First-principles data

Ba2UMnS5O in I4mm by r²SCANh (remark: another spin order may be lower) -> net moment per formula unit 5.0 μB
YMnGa<sub>4</sub> in No. 63 by r2SCAN -> net moment per formula unit 0.00 μB
Fe8Co2Ge in C2/m by r2SCAN -> net moment per formula unit 24.94 μB
Ba<sub>3</sub>WO<sub>6</sub> in No. 14 by r2SCAN -> net moment per formula unit 0.00 μB
Fe5As in Cmmm by rMS-RPBEl -> net moment per formula unit 11.38 μB
MnIrP in P-62m by HSE12s (remark: another spin order may be lower) -> net moment per formula unit 4.47 μB
CuAgSe<sub>4</sub>O<sub>10</sub> in No. 2 by r²SCAN+D3(BJ) -> net moment per formula unit 0.00 μB
Ag2Nb4O11 in C2/m by r2SCAN -> net moment per formula unit 0.00 μB
CuGaP in No. 216 by r²SCAN+rVV10 -> net moment per formula unit 0.00 μB
Bi<sub>4</sub>OI in No. 164 by r²SCAN+rVV10 -> net moment per formula unit 0.00 μB
TlInCl<sub>2</sub> in No. 62 by r²SCAN+rVV10 -> net moment per formula unit 0.00 μB
BaCoSO in No. 11 by PBEsol+SOC -> net moment per formula unit 0.00 μB
orthorhombic BiFeO<sub>3</sub> by HSE06 -> net moment per formula unit 0.00 μB
Sr3Fe2CuO8 in Pmmm by HSE06 (remark: other calculations of this phase find no net moment) -> net moment per formula unit 8.50 μB
Nb2O3 in R-3 by r2SCAN -> net moment per formula unit 0.00 μB
CuF in No. 139 by AM05 -> net moment per formula unit 0.00 μB
TlPbCl<sub>3</sub> in No. 63 by r²SCAN+rVV10 -> net moment per formula unit 0.00 μB
PdSe<sub>2</sub> in No. 15 by r²SCAN+rVV10 -> net moment per formula unit 0.00 μB
Mo<sub>3</sub>O<sub>9</sub>·H<sub>2</sub>O in No. 8 by r²SCAN+rVV10 -> net moment per formula unit 0.00 μB
CsHgCdF<sub>6</sub> in No. 12 by r2SCAN -> net moment per formula unit 0.00 μB
Cs<sub>3</sub>Cu<sub>5</sub>O<sub>4</sub> in No. 12 by r2SCAN -> net moment per formula unit 0.00 μB
Cs<sub>3</sub>Mn<sub>2</sub>NiO<sub>6</sub> in No. 1 by r2SCAN (remark: another spin order may be lower) -> net moment per formula unit 3.0 μB
MnFe<sub>2</sub>PdNi<sub>2</sub> in No. 8 by PBEsol (remark: another spin order may be lower) -> net moment per formula unit 10.20 μB
FeNi<sub>3</sub> in No. 225 by WC (remark: another spin order may be lower) -> net moment per formula unit 4.32 μB
Cs<sub>2</sub>MnF<sub>5</sub> in No. 123 by r²SCAN+U -> net moment per formula unit 0.00 μB
Bi<sub>8</sub>O<sub>13</sub> in No. 1 by r2SCAN -> net moment per formula unit 0.00 μB
Ba<sub>2</sub>SrNb<sub>2</sub>O<sub>8</sub> in No. 11 by r2SCAN -> net moment per formula unit 0.00 μB
Sr3CrO4F in I4/mcm by r2SCAN -> net moment per formula unit 0.00 μB
MoNi<sub>14</sub>Ge in No. 123 by r2SCAN -> net moment per formula unit 0.00 μB
FeNiB in No. 69 by PBE -> net moment per formula unit 1.98 μB
MgZnSe<sub>2</sub> in No. 122 by r2SCAN -> net moment per formula unit 0.00 μB
cubic perovskite BaFeO<sub>3</sub> by LDA -> net moment per formula unit 3.56 μB